DFT results

Crystal  Symmetry  System  Method  Remark  Result
ZrAgAl  #187  uniaxially strained by -1.5% along [0001]  SOGGA  -  frequency of the lowest Γ-point optical mode (negative values denote imaginary frequencies) 110.1 cm⁻¹
Pd<sub>2</sub>MnIn  #225  double counting: fixed, kelvin: 600  PBEsol+DMFT at 600 K with a fixed double counting, paramagnetic  -  energy gap from paramagnetic DMFT 0.0 eV; maximum persistent local moment μ<sub>loc</sub> (one Cartesian component, paramagnetic DMFT) 4.00 μB; maximum DMFT instantaneous local moment √⟨m_z²⟩ 4.12 μB
Cs2GeP2  Ibam  -1.2% biaxial strain in the (100) plane  PET-MAD-S 1.6 (machine-learned potential)  -  elastic strain energy 1.717 meV per atom; average in-plane stress (tensile positive) -0.664 GPa
scheelite SrWO<sub>4</sub>  #88  -  optB88-vdW  -  calculated band gap 4.51 eV
CoIn2SnO6  R3  -  r2SCAN+U and HSE06  -  C<sub>11</sub> 297 GPa; C<sub>12</sub> 157 GPa; C<sub>13</sub> 111 GPa; C<sub>33</sub> 225 GPa; C<sub>44</sub> 62.0 GPa; C<sub>14</sub> 11.3 GPa
Y4AsSb2Se  Imma  Imma order with 62% unlike pairs  PET-OMat-S (machine-learned potential)  -  ΔE<sub>f</sub> -1.41 eV atom⁻¹
PtIrGeSi  Pm  +1.5% biaxial strain in the (010) plane, other dimensions held  r2SCAN meta-GGA  -  density of states within about 0.2 eV of the Fermi energy 0.153 states/eV per atom; elastic strain energy 9.282 meV per atom; average in-plane stress (tensile positive) 6.381 GPa
SrPdIrO<sub>6</sub>  #163  -  r2SCAN meta-GGA  -  avg. Bader vol. (Sr) 17.7 Å³; avg. Bader vol. (Pd) 11.1 Å³; avg. Bader vol. (Ir) 10.8 Å³; avg. Bader vol. (O) 14.3 Å³
Mg_In at the TiN(001)/InP(001) interface  -  1.43 x 10^14 cm^-2  r2SCAN meta-GGA  a nearly equal site gives another shift; the Fermi level reaches a band edge; a lone dopant may differ; an idealized interface; this method failed its lab check on Si and Ge  n-type SBH 0.73 eV; hole barrier height 0.30 eV
KLaGeSe<sub>4</sub>  #4  -  r2SCAN+rVV10 and r2SCAN  -  C<sub>44</sub> 9.9 GPa; C<sub>55</sub> 13.5 GPa; C<sub>66</sub> 12.7 GPa; C<sub>15</sub> -8.3 GPa; C<sub>25</sub> 0.9 GPa; C<sub>35</sub> 2.1 GPa
LiTiIrSn  #216  -  r2SCAN meta-GGA  -  frequency of the lowest Γ-point optical mode (negative values denote imaginary frequencies) 168.7 cm⁻¹; one-third of the trace of the high-frequency dielectric tensor 17.78; mean long-wavelength refractive index 4.216; birefringence (n<sub>e</sub> − n<sub>o</sub>) 0.000
BeZnGe2As4  I-4  Al on Zn's site  r2SCAN with HSE06 band edges  -  (+1/0) thermodynamic transition level above the valence band edge 1.28 eV; (+1/0) thermodynamic transition level below the conduction band edge 0.02 eV
Ba<sub>5</sub>V<sub>3</sub>O<sub>12</sub>F apatite  -  La dopant on a Ba site (La<sub>Ba</sub>), crystallographic site 4f, x/a = 1/3, y/b = 2/3, z/c = 0.0  r2SCAN with HSE06 band edges  further charges may be stable  (+1/0) thermodynamic transition level above the valence band edge 4.78 eV
YSnF<sub>7</sub>  #14  Sn antisite on the Y site (Sn<sub>Y</sub>)  r2SCAN with HSE06 band edges  -  (+1/0) thermodynamic transition level above the valence band edge 4.98 eV; (+1/0) thermodynamic transition level below the conduction band edge 2.69 eV; (0/-1) thermodynamic transition level above the valence band edge 5.16 eV; (0/-1) thermodynamic transition level below the conduction band edge 2.50 eV
ScVO<sub>4</sub>  #63  interstitial H atom (H<sub>i</sub>), optimal growth conditions for forming the defect  r2SCAN with HSE06 band edges  -  E<sub>form</sub> at the VBM (q = +1) -2.44 eV; E<sub>form</sub> at the VBM (q = 0) 1.01 eV; E<sub>form</sub> at the VBM (q = -1) 6.37 eV
C<sub>7</sub>H<sub>3</sub>FIN  #2  -  r2SCAN+rVV10  -  convex hull distance ΔE<sub>hull</sub> 396 meV per atom; energy of cohesion 5.24 eV atom⁻¹; density 2.24 g/cm3; heat of formation with spin-orbit effects included 0.002 eV atom⁻¹